We ran DFT (r2SCAN) on TaVIr2Ge2 (space group Pm) and found that its energy above hull (E_hull) is 12 meV/atom, its E_coh is 6.39 eV atom⁻¹, its density is 12.35 g/cm3 and its formation energy per atom including spin-orbit coupling is -0.620 eV atom⁻¹.

We ran r2SCAN+rVV10 on LiIn5Cl6 (space group C2/m) and found that its energy above hull (E_hull) is 52 meV/atom, its E_coh is 3.04 eV atom⁻¹ and its density is 4.13 g/cm3.

We ran DFT (r2SCAN) on Na6HfO5 (space group I4mm) and found that its energy above hull (E_hull) is 15 meV/atom, its E_coh is 4.34 eV atom⁻¹, its density is 4.18 g/cm3 and its formation energy per atom including spin-orbit coupling is -2.087 eV atom⁻¹.

When Cs2Rb2CdSb2 (space group R-3m) is calculated with r2SCAN+rVV10, the energy above hull (E_hull) is 7 meV/atom, the E_coh is 1.99 eV atom⁻¹, the density is 3.64 g/cm3 and the formation energy per atom including spin-orbit coupling is -0.546 eV atom⁻¹.

When CsRbTeF6 (space group P3) is calculated with DFT (r2SCAN), the energy above hull (E_hull) is 3 meV/atom, the E_coh is 3.65 eV atom⁻¹, the density is 4.52 g/cm3 and the formation energy per atom including spin-orbit coupling is -2.640 eV atom⁻¹.

We ran r2SCAN+rVV10 on Ba6PdS5 (space group C2/m) and found that its energy above hull (E_hull) is 41 meV/atom, its E_coh is 4.86 eV atom⁻¹ and its density is 4.61 g/cm3.

When LiTlCuF6 (space group C2/c) is calculated with r2SCAN+U, the energy above hull (E_hull) is 18 meV/atom, the density is 5.97 g/cm3 and the formation energy per atom including spin-orbit coupling is -2.221 eV atom⁻¹.

When Ac2NiNpO8 (space group P-1) is calculated with r2SCAN+U, the energy above hull (E_hull) is 98 meV/atom, the density is 8.10 g/cm3 and the formation energy per atom including spin-orbit coupling is -2.824 eV atom⁻¹.